According to HSE06, tetragonal Co5Al4Ge [P4/mmm] (remark: doubtful) has a cell volume V of 115.3 Å³ and a number of formula units Z of 1. According to r2SCAN, Au2InGaSe2Te2 [C2] has a cell volume of 464.0 Å³ and a number of formula units Z of 2. At the rVV10 level, cubic MgZrNi4 [F-43m] shows a volume of the unit cell of 328.4 Å³ and a number of formula units Z of 4. According to HSE06+D3(BJ), orthorhombic Hf4Au4BiSb3 [Fmm2] has a volume of the conventional unit cell (48 atoms) of 1062 Å³. At the PET-MAD-S 1.6 (machine-learned potential) level, 4H-ZnS [P63mc] shows a cell volume of 156.7 Å³ and a number of formula units Z of 4. According to r2SCAN, orthorhombic La2NbAg [Pmma] has a conventional cell volume (8 atoms) of 223.0 Å³ and a volume per atom of 27.88 Å³. According to PBE, chalcopyrite-type ZnSnSb2 has a unit cell volume of 523.0 Å³, a number of formula units Z of 4 and a volume per atom of 32.69 Å³. According to r2SCAN, monoclinic KNaNb2O6 [Cm] has a volume of the conventional unit cell (20 atoms) of 254.6 Å³ and a volume per atom of 12.73 Å³. At the LAK level, ZnPdNiIn [F-43m] shows a unit cell volume of 251.4 Å³ and a number of atoms in the cell of 16. According to r2SCAN, TiIn [P4/mmm] has a unit cell volume of 37.94 Å³ and a number of formula units Z of 1. According to HSE06, hexagonal TiZr8 [P6/mmm] has a unit cell volume of 200.6 Å³ and a number of atoms in the cell of 9. At the r2SCAN level, Ba2Si3O8 [P21/c] shows a unit cell volume (Z = 4) of 819.0 Å³.